crystal & symmetry & case & method & remark & result \\
\hline
SrMg2F6 & P-31m & at 600 K & r2SCAN meta-GGA & - & cubic anharmonicity of the forces at classical thermal amplitudes as a percentage of the harmonic term 27; percentage contribution of four-phonon processes to the scattering of heat-carrying phonons 15; off-diagonal contribution to lattice thermal conductivity in percent 20 \\
tetragonal ZrO₂(100) with an orthorhombic YF₃(010) overlayer & - & - & r2SCAN+rVV10 & - & interface separation energy 1.26 J m⁻²; shortest distance across the interface 2.06 Å; interfacial dipole 1.48 eV \\
Ca₂Au₇Zn₂ & C2/m & - & r2SCAN meta-GGA & - & colour parameter L* 88; a* value -4; b* coordinate in CIELAB colour space 11; chroma C* 12 \\
CuFe₂S₄ & R3m & - & r2SCAN meta-GGA & - & K0 107 GPa \\
VRu₆Ga₅ & Immm & - & r2SCAN meta-GGA & - & bulk resistivity times mean free path along the axis where the product is largest 17.3 ×10⁻¹⁶ Ω m² \\
RbEr₂Cu₃S₅ & Cmcm & - & r2SCAN meta-GGA & - & electron DOS effective mass 0.91 mₑ; Nc at 300 K 2.2e+19 cm⁻³; energy offset of the second conduction band from the first 0.00 eV; hole effective mass 1.2 mₑ; DOS effective mass m*_DOS (holes) 1.4 mₑ; valence-band effective DOS at 300 K 4.1e+19 cm⁻³ \\
Mg₃ZnSeS₂Te & C2 & - & HSE06 hybrid DFT & - & volume per atom 25.1 Å³/atom \\
orthorhombic LaBO₃(011) with an orthorhombic Li₃PO₄(100) overlayer & - & - & r2SCAN+rVV10 & - & interface separation energy 1.27 J m⁻²; shortest distance across the interface 1.90 Å; interfacial dipole 1.04 eV \\
Au2CuVTe4 & P-42m & - & HISS & - & ΘD (elastic) 157.7 K \\
ordered ZnTe₀.₅S₀.₅ & Cm & - & HSEsol, of the electrons alone, at long wavelengths & - & birefringence δ 0.016; refractive index 2.545 \\
TaP & I4₁md & +1.5% biaxial strain in the (100) plane & MACE-MPA-0 (machine-learned potential) & - & strain energy 7.768 meV atom⁻¹; direction-averaged in-plane stress σip (positive for tension) 5.213 GPa \\
Lu₂Fe₂O₃Se₂ & I4/mmm & - & MACE-MPA-0 (machine-learned potential) & - & K0 74 GPa \\
Ce₄PuN₅ & I4/mmm & - & r2SCAN meta-GGA & - & magnetic moment at the Pu site 4.37 Bohr magnetons \\
CsLuCdTe₃ & Cmcm & holes & HSE06 with spin–orbit coupling & - & absolute Seebeck coefficient S(T = 300 K) at doping level N = 1e+18 cm⁻³ 406 μV K⁻¹; absolute Seebeck coefficient S(T = 300 K) at doping level N = 1e+19 cm⁻³ 218 μV K⁻¹; absolute Seebeck coefficient S(T = 300 K) at doping level N = 1e+20 cm⁻³ 82 μV K⁻¹; absolute Seebeck coefficient S(T = 300 K) at doping level N = 1e+21 cm⁻³ 20 μV K⁻¹ \\
Mn₅Co₃ & Cmmm & - & r2SCAN meta-GGA & - & interband contribution to ε2 at 0.5 eV 49; interband contribution to ε2 at 0.75 eV 37; interband contribution to ε2 at 1 eV 37; interband contribution to ε2 at 1.25 eV 35; interband contribution to ε2 at 1.5 eV 37; interband contribution to ε2 at 2 eV 22 \\
Hf2MnRu & P4/mmm & - & r2SCAN meta-GGA & - & spectral reflectance R(λ) at 450 nm 50 %; spectral reflectance R(λ) at 550 nm 51 %; spectral reflectance R(λ) at 633 nm 53 %; spectral reflectance R(λ) at 650 nm 55 % \\
Ba₂Pt₃O₈ & C2/m & electrons & HSE06 with spin–orbit coupling & - & absolute Seebeck coefficient S(T = 600 K) at doping level N = 1e+18 cm⁻³ -747 μV K⁻¹; absolute Seebeck coefficient S(T = 600 K) at doping level N = 1e+19 cm⁻³ -549 μV K⁻¹; absolute Seebeck coefficient S(T = 600 K) at doping level N = 1e+20 cm⁻³ -351 μV K⁻¹; absolute Seebeck coefficient S(T = 600 K) at doping level N = 1e+21 cm⁻³ -153 μV K⁻¹ \\
CNAS (Ca₃Al₃NbSi₂O₁₄) & - & - & r2SCAN meta-GGA & - & linear thermal expansion coefficient αa at 300 K 8.9 10⁻⁶/K; αb (300 K) 8.9 10⁻⁶/K; linear thermal expansion coefficient along the c axis at 300 K 6.1 10⁻⁶/K \\
delafossite EuCuO₂ & - & - & HSE06 hybrid DFT & - & theoretical Eg^dir 2.19 eV \\
Mg₂Si₂AsP₃ & C2 & - & Boltzmann equation in r2SCAN & - & relative coherence contribution to the lattice thermal conductivity at 300 K (BTE, r2SCAN) 0.53 %; κL anisotropy (max/min) at 300 K from the r²SCAN phonon BTE 1.21; lowest directional κL at 300 K (r2SCAN, phonon BTE) 18.42 W m-1 K-1; r2SCAN BTE mode-averaged phonon linewidth normalized by frequency at 300 K 0.62 %; avg. lattice thermal conductivity (LTC) at 300 K with the r2SCAN meta-GGA 19.91 W m-1 K-1 \\
C₁₄H₁₄F₃NO₂ & P-1 & - & r2SCAN+rVV10 & - & average Bader charge of C 0.32 e; average Bader charge of H 0.09 e; average Bader charge of O -1.23 e; average Bader charge of N -1.25 e; average Bader charge of F -0.68 e \\
UOsB₄ & Cmmm & - & r2SCAN meta-GGA & - & U spin moment magnitude (with SOC) 1.24 Bohr magnetons \\
Sc6Ru5Pt & Cmmm & - & r2SCAN meta-GGA & - & colour parameter L* 70; a* value -2; b* coordinate in CIELAB colour space 3; chroma C* 3 \\
CaMg2Zn9 & R-3m & - & r2SCAN meta-GGA & - & Tc using a Morel–Anderson pseudopotential μ* of 0.10 0.33 K; Tc using a Morel–Anderson pseudopotential μ* of 0.16 0.00 K \\
BaLaCoNbO₆ & P1 & - & HSE06 hybrid DFT & - & largest sphere-integrated Co moment magnitude 2.64 Bohr magnetons \\
Y₆GeAs₂Se₃ & C2/m & - & r2SCAN meta-GGA & metallic, and in good metals electrons carry most of the heat & ratio of bulk modulus to shear modulus 1.49; longitudinal sound velocity 5.15 km s⁻¹; shear sound velocity 3.06 km s⁻¹; mean sound speed 3.39 km s⁻¹; Debye temperature 347 K; minimum lattice thermal conductivity 0.74 W m-1 K-1 \\
CsTmCdBr₆ & P312 & - & r2SCAN+rVV10 & 4f levels left out & convex hull distance ΔE_hull 46 meV atom⁻¹; calculated density 4.22 g/cc \\
Ag₂ZnF₈ & P2₁/c & at 300 K & r2SCAN meta-GGA & - & a-axis lattice thermal conductivity of a single 100 nm grain 1.9 W m-1 K-1; grain-interior phonon thermal conductivity parallel to b at 100 nm grain size 0.86 W m-1 K-1; phonon thermal conductivity in the c direction inside one 100 nm grain 1.5 W m-1 K-1 \\
BaSn₂ & P-3m1 & - & HSE06 with spin–orbit coupling & - & intrinsic electrical conductivity divided by the relaxation time at 300 K 6.3 ×10¹⁸ per Ω m s; intrinsic electrical conductivity divided by the relaxation time at 600 K 13 ×10¹⁸ per Ω m s; intrinsic electrical conductivity divided by the relaxation time at 900 K 21 ×10¹⁸ per Ω m s \\
Hf₂ZrRu₃ & P-3m1 & - & r2SCAN meta-GGA & - & mean atoms-in-molecules (AIM) basin volume for Hf 13.0 Å³; mean atoms-in-molecules (AIM) basin volume for Zr 12.7 Å³; mean atoms-in-molecules (AIM) basin volume for Ru 21.1 Å³ \\
C₁₃H₁₁BrN₂O & P-1 & - & r2SCAN+rVV10 & - & K0 12 GPa \\
Cs2Pa3NpO12 & R-3m & - & r2SCAN meta-GGA & - & average Bader charge of Cs 0.93 e; average Bader charge of Pa 3.00 e; average Bader charge of Np 2.97 e; average Bader charge of O -1.15 e \\